DFT results

La3 Ni2 Sn4 (C2/m, No. 12)
functional: r²SCAN
mean Bader charge (La): 1.38 e
mean Bader charge (Ni): -0.52 e
mean Bader charge (Sn): -0.78 e

Ge2 Sc1 Y1 (Pmc2_1, No. 26)
functional: r²SCAN
mean Bader charge (Y): 1.53 e
mean Bader charge (Sc): 1.45 e
mean Bader charge (Ge): -1.49 e

Al1 In2 Se4 (I-42m, No. 121)
functional: r2SCAN+rVV10
mean Bader charge (In): 1.01 e
mean Bader charge (Al): 2.21 e
mean Bader charge (Se): -1.06 e

Ag1 La3 Se7 Sn1 (P6_3, No. 173)
functional: r2SCAN+rVV10
mean Bader charge (Ag): 0.14 e
mean Bader charge (La): 1.87 e
mean Bader charge (Sn): 1.27 e
mean Bader charge (Se): -1.00 e

Ca1 Eu2 Nb1 O6 (P2_1/c, No. 14)
functional: r²SCAN
mean Bader charge (Ca): 1.56 e
mean Bader charge (Eu): 1.87 e
mean Bader charge (Nb): 2.85 e
mean Bader charge (O): -1.36 e

Ga9 Pd3 Sr1 (C2/m, No. 12)
functional: r²SCAN
mean Bader charge (Sr): 1.33 e
mean Bader charge (Pd): -0.68 e
mean Bader charge (Ga): 0.08 e

Cu1 Nd1 Se2 (P2_1/c, No. 14)
functional: r²SCAN
mean Bader charge (Nd): 1.86 e
mean Bader charge (Cu): 0.34 e
mean Bader charge (Se): -1.10 e

F11 Fe1 Sn2 (Ibam, No. 72)
functional: r2SCAN+U
mean Bader charge (Fe): 2.22 e
mean Bader charge (Sn): 2.91 e
mean Bader charge (F): -0.73 e

C6H14ClNO (P2_1, No. 4)
functional: r2SCAN+rVV10
mean Bader charge (C): 0.26 e
mean Bader charge (H): 0.10 e
mean Bader charge (O): -1.13 e
mean Bader charge (N): -1.13 e
mean Bader charge (Cl): -0.77 e

Ni8 Sc3 Sn1 (P3m1, No. 156)
functional: r²SCAN
mean Bader charge (Sc): 1.53 e
mean Bader charge (Ni): -0.58 e
mean Bader charge (Sn): 0.05 e

Ga2 Ni4 Sr1 Y2 (C2/m, No. 12)
functional: r²SCAN
mean Bader charge (Sr): 1.29 e
mean Bader charge (Y): 1.56 e
mean Bader charge (Ni): -0.87 e
mean Bader charge (Ga): -0.45 e

MgSiF6·6H2O (P2_1/c, No. 14)
functional: r2SCAN+rVV10
mean Bader charge (Mg): 1.78 e
mean Bader charge (H): 0.64 e
mean Bader charge (Si): 3.41 e
mean Bader charge (O): -1.29 e
mean Bader charge (F): -0.86 e

Co2 Ge1 Zn1 (Fm-3m, No. 225)
functional: r²SCAN
mean Bader charge (Co): -0.16 e
mean Bader charge (Zn): 0.34 e
mean Bader charge (Ge): -0.02 e

Au3 Ca4 Ge1 (I4/mmm, No. 139)
functional: r²SCAN
mean Bader charge (Ca): 1.38 e
mean Bader charge (Au): -1.32 e
mean Bader charge (Ge): -1.57 e

Ac2 La1 P4 Th1 (P2/m, No. 10)
functional: r2SCAN+rVV10
mean Bader charge (La): 1.69 e
mean Bader charge (Ac): 1.80 e
mean Bader charge (Th): 2.03 e
mean Bader charge (P): -1.83 e

Pd3 Pt1 Si4 Sr2 (P-4m2, No. 115)
functional: r²SCAN
mean Bader charge (Sr): 1.39 e
mean Bader charge (Pd): -0.96 e
mean Bader charge (Pt): -1.34 e
mean Bader charge (Si): 0.36 e

Ba2 Pt3 Sn5 (Ibam, No. 72)
functional: r²SCAN
mean Bader charge (Ba): 1.27 e
mean Bader charge (Pt): -1.25 e
mean Bader charge (Sn): 0.24 e

Zr2FeIn (P4/mmm)
functional: r²SCAN
mean Bader charge (Zr): 1.09 e
mean Bader charge (Fe): -1.20 e
mean Bader charge (In): -0.99 e

Gd1 O9 Ta3 (P-1, No. 2)
functional: r²SCAN
mean Bader charge (Gd): 2.19 e
mean Bader charge (Ta): 3.07 e
mean Bader charge (O): -1.27 e

La4 O12 Zr3 (P-1, No. 2)
functional: r²SCAN
mean Bader charge (La): 2.14 e
mean Bader charge (Zr): 2.65 e
mean Bader charge (O): -1.37 e

Tl2YNpO8 (Cmmm)
functional: r²SCAN
mean Bader charge (Tl): 1.68 e
mean Bader charge (Y): 2.27 e
mean Bader charge (Np): 2.94 e
mean Bader charge (O): -1.07 e

Ge1 Ti1 Tm1 (P4/nmm, No. 129)
functional: r²SCAN
mean Bader charge (Tm): 1.44 e
mean Bader charge (Ti): 0.74 e
mean Bader charge (Ge): -2.18 e

Ti2Mn2Sn (Cmmm)
functional: r²SCAN
mean Bader charge (Ti): 1.09 e
mean Bader charge (Mn): -0.66 e
mean Bader charge (Sn): -0.87 e

Ag5 In7 Sr1 (Imm2, No. 44)
functional: r²SCAN
mean Bader charge (Sr): 1.35 e
mean Bader charge (Ag): -0.33 e
mean Bader charge (In): 0.04 e

Au4 Ba2 Ca1 Ga3 (P-4m2, No. 115)
functional: r²SCAN
mean Bader charge (Ba): 1.29 e
mean Bader charge (Ca): 1.34 e
mean Bader charge (Au): -1.09 e
mean Bader charge (Ga): 0.15 e

Au1 Mg4 Sn2 (Cmmm, No. 65)
functional: r²SCAN
mean Bader charge (Mg): 1.50 e
mean Bader charge (Au): -2.78 e
mean Bader charge (Sn): -1.62 e

Co(HSeO3)2·2H2O (P21/c)
functional: r2SCAN+U+rVV10
mean Bader charge (Co): 1.47 e
mean Bader charge (H): 0.64 e
mean Bader charge (Se): 2.08 e
mean Bader charge (O): -1.18 e

Au6 Ni1 Zn2 (C2/m, No. 12)
functional: r²SCAN
mean Bader charge (Ni): 0.25 e
mean Bader charge (Au): -0.27 e
mean Bader charge (Zn): 0.69 e

C10H20N6NiO8S2 (P-1, No. 2)
functional: r2SCAN+rVV10
mean Bader charge (Ni): 0.72 e
mean Bader charge (C): 0.88 e
mean Bader charge (O): -1.27 e
mean Bader charge (N): -1.02 e
mean Bader charge (H): 0.34 e
mean Bader charge (S): -0.07 e

Cl2 Lu2 O7 Ta2 (C2/m, No. 12)
functional: r²SCAN
mean Bader charge (Lu): 2.24 e
mean Bader charge (Ta): 3.04 e
mean Bader charge (O): -1.29 e
mean Bader charge (Cl): -0.76 e

SrNi4B (P6/mmm)
functional: r²SCAN
mean Bader charge (Sr): 1.28 e
mean Bader charge (Ni): -0.24 e
mean Bader charge (B): -0.32 e

Zr3Nb (Cmcm)
functional: r²SCAN
mean Bader charge (Zr): 0.49 e
mean Bader charge (Nb): -1.48 e